Simulation summary

Formula & Symmetry & Method & Result \\
\hline
VIn2O5 & Cmcm, no. 63 & HSE06 hybrid DFT & largest unsigned sphere-projected magnetic moment among vanadium sites 0.79 μ_B \\
Sr9Cr5O18 & Cmc21 & HSE06 hybrid DFT & largest unsigned sphere-projected magnetic moment among chromium sites 2.38 μ_B \\